Simulation summary

CrMoO3 in P2/c, #13
functional: r²SCAN linear response
spin-wave bandwidth (linear response): 321 meV
linear-response Curie–Weiss temperature ΘCW: -516 K
spin-wave velocity (linear response): 27.7 km s⁻¹
Néel temperature in the mean-field approximation (linear response): 1282 K